Rb2Al2Si3O10 (Fdd2) / r2SCAN / conventional cell volume (Z = 8) 2094 Å³
cubic SnNiGe (F-43m) / r2SCAN+rVV10 / unit cell volume 210.0 Å³ / number of formula units Z 4
orthorhombic PbI2 (Cmc21) / r2SCAN+rVV10 / unit-cell volume 509.0 Å³ / number of atoms in the cell 12
orthorhombic NiTl2Si2O6 (Fdd2) / PBE+U / unit cell volume 1414 Å³ / number of formula units Z 8
trigonal MoZr18Sc17 (P312) / PBEsol / unit-cell volume (36 atoms) 810.0 Å³
orthorhombic PtTiZr4 (Amm2) / PBEsol / cell volume (12 atoms) 235.6 Å³
orthorhombic Cu2MgSiS4 (Pmn21) / PBEsol / volume of the unit cell 292.9 Å³ / number of formula units Z 2 / volume per atom 18.31 Å³
rhombohedral Zn3Cd2S3Te2 (R3m) / r2SCAN / conventional cell volume (hexagonal axes) 763.5 Å³ / number of atoms in the cell 30
rock-salt SnP (Fm-3m) / LDA / unit cell volume (8 atoms) 164.0 Å³
cubic Nb3Se (Pm-3n) / MS-PBEl / unit-cell volume (Z = 2) 134.7 Å³ / volume per atom 16.84 Å³
Zn2In2As2SeS (Pm) / r2SCAN / conventional cell volume (16 atoms) 400.7 Å³ / volume per atom 25.04 Å³
orthorhombic In5Au3Sc2 (Cmc21) / r2SCAN / unit cell volume 864.4 Å³ / number of atoms in the cell 40
hexagonal RhCu3 (P63/mmc) / r2SCAN / volume of the unit cell 97.10 Å³ / number of formula units Z 2
monoclinic CrCl3 / vdW-DF-cx / volume of the unit cell 358.1 Å³ / number of atoms in the cell 16 / volume per atom 22.38 Å³
monoclinic V2GaInO8 (C2/m) / r2SCAN+D3(BJ)-ATM / unit cell volume 296.5 Å³ / number of formula units Z 2
monoclinic Co2FeRh6Ti3 (C2/m) / PET-OMat-S (machine-learned potential) (remark: not the ground state) / volume of the conventional unit cell (Z = 2) 323.0 Å³